Computed values

[r2SCANh] cubic PdMn5S8 (F-43m, No. 216) (remark: the magnetic order is undecided): magnetic moment = 9.00 μB per formula unit
[PBEsol] B2 PdMn (remark: not the ground state): net magnetic moment per formula unit = 4.47 μB